Formula  Symmetry  System  Theory  Result
α-Bi2SeO5  Aem2  -  r2SCAN+D3(BJ)  largest Se–ligand distance in the first coordination shell 1.723 Å
HfTi3Se8  C2/m  -0.75% biaxial strain in the (001) plane  r2SCAN meta-GGA  largest Se–ligand distance in the first coordination shell 2.687 Å; lattice strain perpendicular to the (001) planes 0.499 %